With r2SCAN+rVV10, we obtain for an In(101) coating on Sc2O3(110) a spacing of 2.31 Å.

Calculations on a Ni(111) coating on Na2O(110) with r2SCAN+rVV10 yield a spacing of 2.32 Å.

Calculations on a TiN(001) coating on corundum-structured Al2O3(0001) with r2SCAN+rVV10 yield a spacing of 2.18 Å.

With r2SCAN+rVV10, we obtain for a Ni(001) coating on CaF2(111) a spacing of 2.15 Å.